First-principles data

Fd-3m ZnAl2O4(110) on P-4m2 Ga2AsP(100) [zincblende (110)] by r2SCAN+rVV10 → work of interfacial separation 1.24 J/m2, shortest distance across the interface 1.92 Å, interface dipole potential -0.16 eV
Fd-3m TiW(100) [bcc (100)] on P63mc AlN(10-10) by r2SCAN+rVV10 (remark: this method failed a lab check: work of separation) → work of interfacial separation 2.79 J/m2